americium dioxide (Fm-3m) was studied in r²SCAN (remark: doubtful), where its N(E) within ~0.2 eV of EF equals 0.715 states/eV per atom, its mean Fermi speed equals 2.442 10⁵ m/s and its spin polarization around the Fermi energy equals 100 %.
Au1 Ca2 Cu1 O4 (P4/mmm) was studied in HISS, where its N(E) within ~0.2 eV of EF equals 0.065 states/eV per atom.
Within GGA-PBEsol, Ge1 In4 S3 (I4/mmm) is found to have a N(E) within ~0.2 eV of EF of 0.256 states/eV per atom, a Hill shear modulus of 35.13 GPa, an aggregate Young's modulus Y (VRH) of 89.93 GPa, an elastic stiffness c11 of 131.2 GPa, an elastic stiffness c12 of 36.42 GPa and an elastic stiffness c13 of 36.73 GPa.
Within HSE06, Ga2 O1 Sc6 (Fm-3m) is found to have a N(E) within ~0.2 eV of EF of 0.817 states/eV per atom.
Within vdW-DF-C09, Cu2 Lu1 Si1 (Cmcm) is found to have a N(E) within ~0.2 eV of EF of 0.411 states/eV per atom.
Within HSE06, C2 Hf1 W1 Zr1 (R3m) is found to have a N(E) within ~0.2 eV of EF of 0.227 states/eV per atom.
In3 S1 Se2 (Immm) was studied in r²SCAN, where its N(E) within ~0.2 eV of EF equals 0.412 states/eV per atom.
Within HSE12s, W2IrNi (Pmm2) (-1.5% uniaxial strain along [100]) is found to have a N(E) within ~0.2 eV of EF of 0.484 states/eV per atom, a mean Fermi speed of 5.538 10⁵ m/s, an E(ε) − E(0) of 5.127 meV per atom and a longitudinal stress in uniaxial tension (+) or compression (−) of -8.295 GPa.
Within LDA (VWN), Pd5SnSe2 (I4/mmm) is found to have a N(E) within ~0.2 eV of EF of 0.412 states/eV per atom.
The (100) surface of BaPt2Zn2 (I4/mmm) (4.3 Å film) was studied in HSE12s, where its N(E) within ~0.2 eV of EF equals 0.442 states/eV per atom.
Within HSE06, Mo5 Nb3 (P4mm) (remark: doubtful) is found to have a N(E) within ~0.2 eV of EF of 0.432 states/eV per atom.
Within LDA, V6WNb (P4/mmm) is found to have a N(E) within ~0.2 eV of EF of 1.645 states/eV per atom.
Sc4PdCu2Ga (R-3m) (+0.5% biaxial strain in the (11-20) plane) was studied in GGA-PBEsol, where its N(E) within ~0.2 eV of EF equals 0.747 states/eV per atom, its E(ε) − E(0) equals 0.389 meV per atom and its average in-plane stress (σxx + σyy)/2 (tensile > 0) equals 0.877 GPa.
Nb2 Ta1 (C2/m) was studied in HSE06, where its N(E) within ~0.2 eV of EF equals 1.198 states/eV per atom, its mean Fermi speed equals 5.413 10⁵ m/s, its Hill shear modulus equals 44.18 GPa, its aggregate Young's modulus Y (VRH) equals 123.0 GPa, its polycrystalline Poisson's ratio ν (Hill average) equals 0.392 and its polycrystalline longitudinal sound velocity equals 4.678 km/s.
Within GGA-PBEsol, Cu1 Ti1 Zr1 (I4mm) is found to have a N(E) within ~0.2 eV of EF of 0.643 states/eV per atom, a mean Fermi speed of 3.394 10⁵ m/s, a direction-averaged Drude plasma frequency of 3.646 eV, a Drude ħω_p (ab-plane component) of 3.768 eV, an intraband plasma frequency ωp (E ∥ c) of 3.389 eV and a product of resistivity and electron mean free path, averaged over directions of 15.32 10⁻¹⁶ Ω m².
Al1 La2 Te1 (P4/mmm) (cell parameters taken from La2GaTe) was studied in LDA, where its N(E) within ~0.2 eV of EF equals 0.757 states/eV per atom and its mean Fermi speed equals 3.210 10⁵ m/s.
Within LDA, Al1 Cu1 Y1 Zn1 (R3m) is found to have a N(E) within ~0.2 eV of EF of 0.561 states/eV per atom and a mean Fermi speed of 4.829 10⁵ m/s.
Within r²SCAN-L, NbTi2Mo (Fm-3m) is found to have a N(E) within ~0.2 eV of EF of 1.930 states/eV per atom and a mean Fermi speed of 3.759 10⁵ m/s.
L12 YAl3 (Pm-3m) was studied in HSE06, where its N(E) within ~0.2 eV of EF equals 0.256 states/eV per atom and its mean Fermi speed equals 9.605 10⁵ m/s.
Al2 Co4 Cr1 Ru1 (R-3m) was studied in optB88-vdW, where its N(E) within ~0.2 eV of EF equals 0.690 states/eV per atom, its spin polarization around the Fermi energy equals 50.52 % and its largest local magnetic moment (spin contribution) equals 1.847 Bohr magnetons.
Within r²SCAN+rVV10, ordered Si2.5Ge1.5C (Cm) is found to have a N(E) within ~0.2 eV of EF of 0.068 states/eV per atom.
YPt2Ge2 (P4/nmm) was studied in GGA-PBEsol, where its N(E) within ~0.2 eV of EF equals 0.550 states/eV per atom.
Within GGA-PBEsol, ScCrFe2C (P4/mmm) (remark: doubtful) is found to have a N(E) within ~0.2 eV of EF of 1.000 states/eV per atom.
Within MS2, Au1 Ba1 Si1 Zn2 (I4mm) is found to have a N(E) within ~0.2 eV of EF of 0.357 states/eV per atom.